DFT results

CoF<sub>6</sub>OW (space group Imm2) by GGA-PBE => volume of the unit cell (Z = 4) 528.1 Å³, volume per atom 14.67 Å³
Cd2FeNpO6 (space group P-1) by r²SCAN+U => cell volume V (Z = 1) 129.1 Å³